DFT (r2SCAN) run on Al8 Fe4 Hf1 (space group I4/mmm) (remark: doubtful) finished: cell volume = 362.9 Å³, number of formula units Z = 2